DFT results

compound & space group & method & result \\
\hline
MgNb2Pt9 & P4/mmm & r2SCAN & quadrupole coupling size (Nb) 4.65 MHz; highest NQR line (Nb) 0.776 MHz \\
CaPt$_{12}$B$_{6}$ & #166 & r2SCAN & quadrupole coupling size (B) 1.74 MHz; highest NQR line (B) 0.868 MHz \\
MnFe$_{4}$Ga & #2 & r2SCAN & quadrupole coupling size (Ga) 4.83 MHz; highest NQR line (Ga) 2.57 MHz \\
La2PtAu3Zn4 & P-4m2 & r2SCAN & quadrupole coupling size (La) 2.46 MHz; highest NQR line (La) 0.484 MHz \\
Sc$_{4}$PdCuGa$_{2}$ & #166 & r2SCAN & quadrupole coupling size (Cu) 1.07 MHz; highest NQR line (Cu) 0.534 MHz; field gradient Vzz (Ga) 0.05 ×10²¹ V/m²; field gradient's asymmetry (Ga) 0.00; quadrupole coupling size (Ga) 0.208 MHz; highest NQR line (Ga) 0.104 MHz \\
Eu$_{2}$Pt$_{2}$In & #15 & r2SCAN & quadrupole coupling size (In) 116 MHz; highest NQR line (In) 19.2 MHz \\
Sc10Al3Sb3 & P-62m & r2SCAN & quadrupole coupling size (Sb) 147 MHz; highest NQR line (Sb) 44.0 MHz \\
kieserite-type MnSeO$_{4}$·H$_{2}$O & - & r²SCAN+U & quadrupole coupling size (H) 0.219 MHz; highest NQR line (H) 0.169 MHz; field gradient Vzz (Se) -1.91 ×10²¹ V/m²; field gradient's asymmetry (Se) 0.77 \\
Cu(C$_{4}$H$_{4}$N$_{2}$)(SCN) & #4 & r²SCAN+rVV10 & quadrupole coupling size (S) 35.8 MHz; highest NQR line (S) 17.9 MHz \\
NaCa$_{3}$RhO$_{6}$ & #167 & r2SCAN & quadrupole coupling size (Ca) 2.70 MHz; highest NQR line (Ca) 0.571 MHz; field gradient Vzz (Rh) 14.1 ×10²¹ V/m²; field gradient's asymmetry (Rh) 0.25; field gradient Vzz (O) 8.93 ×10²¹ V/m²; field gradient's asymmetry (O) 0.33 \\
C15H11Br2N3Zn & C2/c & r²SCAN+rVV10 & quadrupole coupling size (Br) 161 MHz; highest NQR line (Br) 80.9 MHz \\
Ca$_{2}$Cu$_{3}$Si & #194 & r2SCAN & quadrupole coupling size (Cu) 14.2 MHz; highest NQR line (Cu) 7.95 MHz; field gradient Vzz (Si) 1.09 ×10²¹ V/m²; field gradient's asymmetry (Si) 0.00 \\
Sr$_{2}$Pd$_{6}$BiSb & #12 & r2SCAN & quadrupole coupling size (Bi) 309 MHz; highest NQR line (Bi) 51.5 MHz; field gradient Vzz (Sb) 12.5 ×10²¹ V/m²; field gradient's asymmetry (Sb) 0.52; quadrupole coupling size (Sb) 164 MHz; highest NQR line (Sb) 47.1 MHz \\
monoclinic CsAsP2Se7 & No. 5 & r²SCAN+rVV10 & quadrupole coupling size (As) 10.5 MHz; highest NQR line (As) 5.52 MHz; field gradient Vzz (P) 2.58 ×10²¹ V/m²; field gradient's asymmetry (P) 0.37 \\
BaSrSiSe$_{4}$ & #11 & r²SCAN+rVV10 & quadrupole coupling size (Sr) 17.8 MHz; highest NQR line (Sr) 2.83 MHz; field gradient Vzz (Si) -0.62 ×10²¹ V/m²; field gradient's asymmetry (Si) 0.92 \\
C$_{4}$H$_{14}$Ga$_{2}$N$_{2}$Se$_{5}$ & #15 & r²SCAN+rVV10 & quadrupole coupling size (Ga) 5.39 MHz; highest NQR line (Ga) 2.98 MHz \\
NbOF3 & P212121 & r2SCAN & quadrupole coupling size (O) 1.12 MHz; highest NQR line (O) 0.329 MHz \\
C$_{6}$H$_{4}$N$_{3}$NaO$_{3}$S & #14 & r²SCAN+rVV10 & quadrupole coupling size (S) 2.74 MHz; highest NQR line (S) 1.52 MHz \\
BaPt$_{5}$Ge$_{2}$ & #71 & r2SCAN & quadrupole coupling size (Ge) 44.5 MHz; highest NQR line (Ge) 7.40 MHz \\
La$_{2}$Ru$_{2}$Ga$_{3}$ & #2 & r2SCAN & quadrupole coupling size (Ru) 154 MHz; highest NQR line (Ru) 43.5 MHz \\
Mg$_{2}$RhAl$_{4}$Ge$_{2}$ & #139 & r2SCAN & quadrupole coupling size (Ge) 18.7 MHz; highest NQR line (Ge) 3.12 MHz \\
Mn$_{2}$Au$_{8}$Al & #12 & r2SCAN & quadrupole coupling size (Al) 2.48 MHz; highest NQR line (Al) 0.668 MHz \\
TaVO5 & Pnma & r2SCAN & quadrupole coupling size (V) 1.02 MHz; highest NQR line (V) 0.214 MHz \\
Na$_{2}$Ca$_{2}$F$_{7}$ & #115 & r2SCAN & quadrupole coupling size (Ca) 0.699 MHz; highest NQR line (Ca) 0.144 MHz \\